Compound & Symmetry & Functional & Result \\
\hline
Ca$_2$V$_3$S$_5$ (calcium vanadium sulfide) & P4$_2$/m & r2SCAN & site magnetic moment (max.) 2.46 μB; μ$_{0M}$ 0.00 T; energetic preference for ferromagnetism over the lowest-lying alternative ordering -84.9 meV per magnetic atom \\
GdPd$_2$Si$_2$ (gadolinium palladium silicide) & I4/mmm & r2SCAN & site magnetic moment (max.) 7.11 μB; μ$_{0M}$ 0.00 T; absolute DOS spin polarization at E$_F$ 0.0 %; energetic preference for ferromagnetism over the lowest-lying alternative ordering -12 meV per magnetic atom \\